Simulation summary

ErTeF (P4/nmm); SOGGA (remark: doubtful: it includes the strain energy of another functional's geometry); energy of formation -2.46 eV/atom
C11H16N2O4S (P21); r²SCAN+rVV10; energy of formation -0.28 eV/atom
Ta3Nb4W (P4/mmm); DFT-r2SCAN; energy of formation 0.00 eV/atom
MnSe3O9 (Cc); r²SCAN+U; energy of formation -0.91 eV/atom
Cu2Cs3I5 (Pnma); r²SCAN+rVV10; energy of formation -1.16 eV/atom
RaMnCO3F2 (P63/m); r²SCAN+U; energy of formation -2.71 eV/atom
C14H7NaO8 (P-1); r²SCAN+rVV10; energy of formation -0.61 eV/atom
Ba2PdCmO6 (Fm-3m); DFT-r2SCAN; energy of formation -2.35 eV/atom
SnTe5 (P2/m); DFT-r2SCAN; energy of formation -0.04 eV/atom
Ta2ZnCuCaN5 (Cc); DFT-HSE06; energy of formation -0.76 eV/atom
Bi2Zn2Ca (P-3m1); r²SCAN+rVV10; energy of formation -0.35 eV/atom
Ni7Hg (Fm-3m); DFT-PBEsol; energy of formation 0.15 eV/atom
CoV (Pm-3m); LAK; energy of formation -0.17 eV/atom
AgNa6Br8 (Fm-3m); r²SCAN+rVV10; energy of formation -1.48 eV/atom
VW2MoSi8 (P4/mmm); BEEF-vdW; energy of formation -0.38 eV/atom
Sr3In3Ga8 (Immm); DFT-r2SCAN; energy of formation -0.42 eV/atom
InHg2AgSe4 (I-42m); MACE-MPA-0+D3(BJ) (machine-learned potential); energy of formation -0.29 eV/atom
ordered Ga0.2Al0.8P0.4As0.6 (R3m); vdW-DF2 (remark: doubtful: it includes the strain energy of another functional's geometry); energy of formation -0.66 eV/atom
Zn2ScPd2 (C2/m); r²SCAN+SOC; energy of formation -0.65 eV/atom
CdCs2Se2 (Ibam); DFT (LDA) (remark: doubtful: it includes the strain energy of another functional's geometry); energy of formation -1.13 eV/atom
PtCdO3 (Cmcm); DFT-HSE06; energy of formation -0.72 eV/atom
GaMn3Hf2 (R-3m); DFT (LDA); energy of formation -0.36 eV/atom
TiPH (F-43m); MACE-MPA-0 (machine-learned potential); energy of formation -0.27 eV/atom
ordered W0.5Mo0.5Se0.25Te1.75 (Cm); rev-vdW-DF2; energy of formation -0.21 eV/atom
AuRhLaGe2 (P4/nmm); DFT-r2SCAN; energy of formation -0.83 eV/atom
Ir3RhY2Si4 (P-4m2); DFT-r2SCAN; energy of formation -1.15 eV/atom
RuCoCuGa (P4mm); vdW-DF-cx (remark: doubtful: it includes the strain energy of another functional's geometry); energy of formation 0.08 eV/atom
Na2SeS (P-3m1); r²SCAN+rVV10; energy of formation -1.00 eV/atom
MnNaCsH6 (F-43m); rSCAN (remark: doubtful: it includes the strain energy of another functional's geometry); energy of formation -0.13 eV/atom
AuLa3O (Cmcm); r²SCAN+rVV10; energy of formation -1.58 eV/atom
Sr6CuAg2 (C2/m); DFT-r2SCAN; energy of formation -0.10 eV/atom
FrLaHgSe3 (Cmcm); r²SCAN+rVV10; energy of formation -1.50 eV/atom